Simulation summary

At the r2SCAN, quasi-harmonic to first order, at constant pressure, with the electrons' part, if any level, YAl2 (Fd-3m) shows a heat capacity at constant pressure at 300 K (r2SCAN) of 70.2 J/(mol K).
At the PBEsol+DMFT level, La2Ni2GeAs (No. 187) shows a Sommerfeld coefficient of 8.778 mJ/(mol K²).
According to r2SCAN, quasi-harmonic to first order, at constant pressure, with the electrons' part, if any, Ti3W2O12 (No. 60) has a heat capacity at constant pressure at 300 K (r2SCAN) of 318 J/(mol K).
At the r2SCAN meta-GGA level, MoCoIr2 (Ama2) shows an E_above_hull of 53 meV/atom, an E_coh of 6.37 eV per atom, a D(E_F) of 0.52 per eV per atom, an unenhanced Sommerfeld coefficient γ of 4.88 mJ/(mol K²), a mass per unit volume of 16.39 g/cm^3 and a SOC-corrected formation energy of -0.220 eV per atom.
At the r2SCAN meta-GGA level, Ga3Bi (P63/mmc) shows an E_above_hull of 207 meV/atom, an E_coh of 2.51 eV per atom, a D(E_F) of 0.40 per eV per atom, an unenhanced Sommerfeld coefficient γ of 3.80 mJ/(mol K²), a mass per unit volume of 7.61 g/cm^3 and a SOC-corrected formation energy of 0.201 eV per atom.
According to PBEsol+DMFT, Hf2VS6 (No. 148) (biaxially strained by -1.5% in the (0001) plane) has a Sommerfeld coefficient of 35.424 mJ/(mol K²).
At the DFT (PBEsol) level, B2 CoGa (Pm-3m) (at 6 GPa) shows an orientation-averaged linear thermal expansion coefficient α_L(300 K) of 10.04 ×10⁻⁶ K⁻¹, a heat-capacity-weighted average of the mode Grüneisen parameters at 300 K of 1.995, a Cp (300 K) of 47.40 J/(mol K) and an entropy S at T = 298.15 K of 55.52 J/(mol K).
At the r2SCAN meta-GGA level, LaRh2B2C (No. 139) shows a vibrational contribution to the entropy at 50 K of 11.4 J/(mol K), a vibrational contribution to the entropy at 100 K of 40.2 J/(mol K), a vibrational contribution to the entropy at 200 K of 94.8 J/(mol K), a vibrational contribution to the entropy at 298 K of 138.0 J/(mol K), a vibrational contribution to the entropy at 600 K of 228.6 J/(mol K) and a vibrational contribution to the entropy at 1000 K of 301.2 J/(mol K).
At the r2SCAN+U level, Cs2Mn3InF12 (No. 166) shows an E_above_hull of 0.0 meV/atom, a D(E_F) of 0.015 per eV per atom, an unenhanced Sommerfeld coefficient γ of 0.5 mJ/(mol K²) and a mass per unit volume of 4.12 g/cm^3.
At the harmonic phonons (r2SCAN, with PBEsol+U's Born charges) level, Li13Ni6Ge5O21F3 (No. 8) shows a harmonic heat capacity C_V at 298 K (r2SCAN) of 907 J/(mol K), a highest Γ-point phonon frequency without LO-TO splitting (r2SCAN) of 720 cm-1, a r2SCAN-calculated lowest optical vibrational frequency at Γ (minus sign for imaginary modes) of 52 cm-1, a vibrational zero-point energy at the r²SCAN level of 69.5 meV/atom, a maximum phonon frequency (r2SCAN) of 727 cm-1 and a r2SCAN frequency of the softest cell-doubling mode (imaginary shown as negative) of 27 cm-1.
At the PBEsol+DMFT level, Y3Ni2AuIn3(10-10) (No. 189) (d_slab = 6.5 Å) shows a Sommerfeld coefficient of 26.802 mJ/(mol K²).
At the DFT (PBEsol) level, PdSn2 (No. 225) shows a lowest optical-branch frequency at the BZ center (negative for an imaginary mode) of 130.9 cm-1, an orientation-averaged linear thermal expansion coefficient α_L(300 K) of 13.14 ×10⁻⁶ K⁻¹, a heat-capacity-weighted average of the mode Grüneisen parameters at 300 K of 2.021, a Cp (300 K) of 75.42 J/(mol K) and an entropy S at T = 298.15 K of 127.59 J/(mol K).
According to PBEsol+DMFT, MoB (I41/amd) (at 6 GPa) has a Sommerfeld coefficient of 1.584 mJ/(mol K²). In experiments on MoB (phase not stated) at ambient pressure, the Sommerfeld coefficient is 2.32 mJ/(mol K²).
At the r2SCAN+rVV10 level, non-crystalline Si-Al-B-O (cation ratio Si:Al:B = 58:32:10) (remark: a learned potential made the glass) shows a vibrational contribution to the entropy at 300 K of 1.68 k_B per atom and a zero-point vibrational energy of 103 meV/atom.
At the PET-MAD, harmonic, at constant volume, on a structure that the potential relaxed and DFT didn't level, In2TeS5 (No. 2) shows a MLIP harmonic C_V(298 K) of 184.8 J/(mol K).
At the PET-OMAD-S (machine-learned potential) level, Ni2CuIn (No. 123) shows a lowest optical-branch frequency at the BZ center (negative for an imaginary mode) of 125.3 cm-1, an orientation-averaged linear thermal expansion coefficient α_L(300 K) of 12.66 ×10⁻⁶ K⁻¹, a heat-capacity-weighted average of the mode Grüneisen parameters at 300 K of 1.936, a Cp (300 K) of 96.36 J/(mol K) and an entropy S at T = 298.15 K of 132.36 J/(mol K).
According to r2SCAN meta-GGA, BaCa2Bi2 (P-3m1) has an entropy S at T = 298.15 K of 231.70 J/(mol K).
At the r2SCAN meta-GGA level, Y2Ta3Si4 (P21/c) shows an E_above_hull of 0.0 meV/atom, an E_coh of 6.45 eV per atom, a D(E_F) of 0.42 per eV per atom, an unenhanced Sommerfeld coefficient γ of 8.82 mJ/(mol K²), a mass per unit volume of 8.65 g/cm^3 and a SOC-corrected formation energy of -0.807 eV per atom.
At the r2SCAN meta-GGA level, Ba3Pd2Cu2 (No. 12) shows an E_above_hull of 45 meV/atom, an E_coh of 3.47 eV per atom, a D(E_F) of 0.33 per eV per atom, an unenhanced Sommerfeld coefficient γ of 5.39 mJ/(mol K²) and a mass per unit volume of 6.29 g/cm^3.
At the PBEsol+DMFT level, Rh2PdZn3 (No. 123) (biaxially strained by -0.5% in the (100) plane) shows a Sommerfeld coefficient of 5.718 mJ/(mol K²).
At the r2SCAN meta-GGA level, Ti6TaCo5 (No. 71) shows an E_above_hull of 86 meV/atom, an E_coh of 5.23 eV per atom, a D(E_F) of 0.56 per eV per atom, an unenhanced Sommerfeld coefficient γ of 16.0 mJ/(mol K²), a mass per unit volume of 7.57 g/cm^3 and a SOC-corrected formation energy of -0.256 eV per atom.
According to r2SCAN meta-GGA, ScMo3Fe8 (No. 156) has an E_above_hull of 138 meV/atom, an E_coh of 4.76 eV per atom, a D(E_F) of 0.77 per eV per atom, an unenhanced Sommerfeld coefficient γ of 21.8 mJ/(mol K²) and a mass per unit volume of 8.08 g/cm^3.
According to r2SCAN meta-GGA, Cs2BaZn3F12 (No. 166) has an E_above_hull of 13 meV/atom, an E_coh of 3.74 eV per atom, a D(E_F) of 0.23 per eV per atom, an unenhanced Sommerfeld coefficient γ of 9.9 mJ/(mol K²) and a mass per unit volume of 4.66 g/cm^3.
According to r2SCAN meta-GGA, BaCa2RhO5 (No. 71) has a molar heat capacity at constant volume at 50 K of 29.7 J/(mol K), a molar heat capacity at constant volume at 100 K of 84.6 J/(mol K), a molar heat capacity at constant volume at 200 K of 154.8 J/(mol K), a molar heat capacity at constant volume at 298 K of 185.4 J/(mol K), a molar heat capacity at constant volume at 600 K of 212.4 J/(mol K) and a molar heat capacity at constant volume at 1000 K of 220.5 J/(mol K).